First-principles data

Calculations on Ba$_{2}$TiF$_{6}$ (P2$_{1}$, #4) with r²SCAN+U yield a formation enthalpy of -3.9 eV per atom.
Calculations on Cr$_{2}$GeVSe$_{6}$ (R3, #146) with HSE06 hybrid DFT yield a calculated E$_{g}$ of 0.0 eV.
Calculations on a random alloy of Ba1.5Sr0.5CuO3 (Immm) with r2SCAN meta-GGA yield a formation enthalpy of -2.2 eV per atom.
With r2SCAN meta-GGA, we obtain for Sr$_{4}$MgGa$_{2}$ (R$\bar{3}$m, #166) a mean Bader basin volume V$_{Bader}$ of Sr of 25.1 Å3, a mean Bader basin volume V$_{Bader}$ of Mg of 30.3 Å3 and a mean Bader basin volume V$_{Bader}$ of Ga of 56.4 Å3.
With r2SCAN meta-GGA, we obtain for CsUBS4 (P21/m) a Cs 5p electron count per atom (filled states) of 6.0, a normalized first moment of the occupied Cs 5p projected density of states about the VBM of -8.46 eV, a U 6d electron count per atom (filled states) of 2.2, a U 5f electron count per atom (filled states) of 2.9, a normalized first moment of the occupied U 5f projected density of states about the VBM of -0.66 eV and a B 2p electron count per atom (filled states) of 2.3.
With r²SCAN with HSE06 band edges, we obtain for N at the O position (NO) in Ba$_{2}$P$_{2}$TeO$_{9}$ (P$\bar{1}$, #2) (2i site, fractional coordinates 0.47, 0.7, 0.81, growth regime where this defect forms most readily) a formation energy with the Fermi level at midgap of 3.02 eV.
Calculations on MgAg$_{6}$Zn$_{12}$ (R$\bar{3}$m, #166) with r2SCAN meta-GGA yield a minimum Zn–Zn interatomic distance of 2.51 Å, a NN Ag–Zn separation of 2.61 Å and a NN Mg–Zn separation of 2.79 Å.
Calculations on neutral antisite Ga on the Zn sublattice (GaZn) in YZnGa$_{2}$ (P4/mmm, #123) (32-atom supercell) with r2SCAN meta-GGA yield a mean radial shift ⟨Δr⟩ of the defect's first neighbours (negative if inward) of 0.023 Å and a largest displacement magnitude among host-lattice atoms of 0.047 Å.
Calculations on LuMg2Cr3S8 (R-3m) with r²SCAN shifted to the HSE06 gap yield a photon energy at which the direct absorption coefficient reaches 1 μm⁻¹ of 2.81 eV, a calculated absorption onset energy minus bandgap of 0.25 eV, a photon energy at which the direct absorption coefficient reaches 10 μm⁻¹ of 3.15 eV, a direct optical absorption coefficient α at λ = 589 nm of 0.00 per μm and an ideal PCE at 0.5 μm absorber thickness (direct transitions only) of 6.2 %.
Calculations on Ti2Ni (Fd-3m) with r2SCAN meta-GGA yield a bulk modulus of 151 GPa.
Calculations on C12H14CdCl2N2 (P21/c) with r²SCAN+rVV10 yield a NN H–C separation of 1.08 Å, a NN N–C separation of 1.34 Å, a minimum C–C interatomic distance of 1.38 Å, a NN N–Cd separation of 2.36 Å and a NN H–Cl separation of 2.55 Å.
With GGA-PBEsol, we obtain for Al2InP3 (P6322) (-3.6% biaxial strain in the (10-10) plane) (remark: doubtful) a lowest optical phonon frequency at Γ (imaginary shown as negative) of 27.75 cm-1.